{"compound": "As3 Ca4 Na1", "space_group": "P1", "method": "r²SCAN", "volume of the conventional unit cell (16 atoms) [Å³]": 440.0}
{"compound": "CaTi2O4", "space_group": "Cmcm", "method": "r2SCAN+U", "volume of the conventional unit cell [Å³]": 309.7, "number of atoms in the cell": 28, "volume per atom [Å³]": 11.06}
{"compound": "rhombohedral lanthanum oxyfluoride", "method": "PET-OMat-S+D3(BJ) (machine-learned potential)", "volume of the conventional unit cell (hexagonal axes, Z = 6) [Å³]": 284.9, "volume per atom [Å³]": 15.83}
{"compound": "TiCr6P4", "space_group": "P-6m2", "method": "r²SCAN", "volume of the conventional unit cell [Å³]": 139.3, "number of formula units Z": 1}
{"compound": "B6 La5 Pt14", "space_group": "P4/mmm", "method": "r²SCAN", "volume of the conventional unit cell [Å³]": 419.8, "number of formula units Z": 1, "volume per atom [Å³]": 16.79}
{"compound": "Fe1 Nb48 Si15", "space_group": "P1", "method": "r²SCAN", "volume of the conventional unit cell (64 atoms) [Å³]": 1088}
{"compound": "Cu1 Nb3 O8", "space_group": "P2₁/c", "method": "r2SCANh", "volume of the conventional unit cell [Å³]": 554.9, "number of atoms in the cell": 48}
{"compound": "Cu1 Ni1 W2", "space_group": "P4/mmm", "method": "DFT-LDA", "volume of the conventional unit cell [Å³]": 51.84, "number of formula units Z": 1}
{"compound": "bismuth antimonide", "space_group": "P2/m", "method": "PET-MAD-S 1.6 (machine-learned potential)", "volume of the conventional unit cell [Å³]": 411.5, "number of formula units Z": 6}
{"compound": "KGaH2", "space_group": "Cmcm", "method": "GGA-PBEsol", "volume of the conventional unit cell (16 atoms) [Å³]": 281.2, "volume per atom [Å³]": 17.58}
{"compound": "TlCu16Ga7B8S32", "space_group": "P-4", "method": "r2SCANh", "volume of the conventional unit cell [Å³]": 1053, "number of atoms in the cell": 64, "volume per atom [Å³]": 16.46}
{"compound": "Mo1 Nb1 S8 W2", "space_group": "P3m1", "method": "PBE+D3(BJ)", "volume of the conventional unit cell (Z = 1) [Å³]": 211.4}
{"compound": "Cu1 S2 Sc1", "space_group": "P3m1", "method": "r2SCAN+rVV10", "volume of the conventional unit cell [Å³]": 71.64, "number of atoms in the cell": 4}
{"compound": "Cl1 O4 Ta1 Th1", "space_group": "P1̄", "method": "r²SCAN", "volume of the conventional unit cell [Å³]": 256.3, "number of atoms in the cell": 14, "volume per atom [Å³]": 18.31}
{"compound": "Tl3SbAs2Te6", "space_group": "C2/m", "method": "SevenNet-l3i5 (machine-learned potential)", "volume of the conventional unit cell (24 atoms) [Å³]": 784.8}
{"compound": "P1 Sb1 Sr1", "space_group": "P4/nmm", "method": "r²SCAN", "volume of the conventional unit cell (Z = 2) [Å³]": 175.1}
{"compound": "Mg3 O4 Zn1", "space_group": "Pm3̄m", "method": "r²SCAN", "volume of the conventional unit cell (8 atoms) [Å³]": 75.07, "volume per atom [Å³]": 9.383}
{"compound": "Na2LiScP2", "space_group": "Ibam", "method": "HSEsol", "volume of the conventional unit cell (24 atoms) [Å³]": 509.5}
{"compound": "yttrium dicarbide", "space_group": "C2/m", "method": "SG4", "volume of the conventional unit cell (Z = 4) [Å³]": 153.5}
{"compound": "B2 Ba1 Be2 F2 Ni1 O6", "space_group": "P3̄", "method": "GGA-PBEsol", "volume of the conventional unit cell [Å³]": 137.8, "number of atoms in the cell": 14, "volume per atom [Å³]": 9.842}
{"compound": "stannite-type Cu₂HgSnSe₄", "method": "r²SCAN", "volume of the conventional unit cell [Å³]": 394.9, "number of atoms in the cell": 16, "volume per atom [Å³]": 24.68}
{"compound": "Ca2Pb3O8", "space_group": "C2/m", "method": "r²SCAN", "volume of the conventional unit cell [Å³]": 399.3, "number of formula units Z": 2}
{"compound": "Bi1 O2 Rb1", "space_group": "R3̄m", "method": "WC", "volume of the conventional unit cell (hexagonal axes) [Å³]": 221.5, "number of formula units Z": 3}
{"compound": "F2 Hf4 N3", "space_group": "P3̄m1", "method": "r2SCAN+D4", "volume of the conventional unit cell (Z = 1) [Å³]": 111.1, "volume per atom [Å³]": 12.35}